When the (211) surface plane of HfCu₄Si₂ [P4₂/mnm] is calculated with DFT-r2SCAN, the E_surf is 1.68 J m-2.

When the (112̄0) surface plane of Mg₂TeSe [R3m] is calculated with DFT-r2SCAN, the E_surf is 0.40 J m-2.

We ran DFT-r2SCAN on the (011) surface plane of Sr₂Ni₅Zn₅ [Pmmm] (no spin) and found that its E_surf is 1.19 J m-2.

We ran DFT-r2SCAN on the (011) surface plane of delta′-SrSiO₃ and found that its E_surf is 0.93 J m-2.